- ordered In0.5Al0.5P (space group P-4m2): r²SCAN with spin-orbit coupling VBM spin splitting (r2SCAN) 0.000 meV, VBM k-linear spin-splitting strength (r2SCAN+SOC) 0.02 eV Å, Rashba character of the spin texture around the valence band maximum in r²SCAN 0.00 %, CBM spin splitting (r2SCAN) 0.000 meV